r2SCAN+D3(BJ) run on Hf2PtTe6 (R-3) finished: unit cell volume (hexagonal axes, 27 atoms) = 810.3 Å³, volume per atom = 30.01 Å³
r2SCAN run on Sn2Te3 (R-3m) finished: unit cell volume (hexagonal axes, Z = 3) = 490.5 Å³
HSE06 run on Rh4Ni (R-3m) (remark: doubtful) finished: unit cell volume (hexagonal axes, 15 atoms) = 199.2 Å³
r2SCAN run on LiSiON (Pca21) finished: unit cell volume (Z = 4) = 156.3 Å³, volume per atom = 9.770 Å³
r2SCAN run on VTaS4 (Pnc2) finished: unit cell volume (Z = 2) = 219.3 Å³
r2SCAN run on LiSbSe2 (R-3m) finished: unit cell volume (hexagonal axes) = 276.8 Å³, number of formula units Z = 3
PBEsol run on In2BAsSb2 (I-4m2) finished: unit cell volume = 317.2 Å³, number of formula units Z = 2
r2SCAN run on YPd4Cu2Si (R-3m) finished: unit cell volume (hexagonal axes, 24 atoms) = 365.3 Å³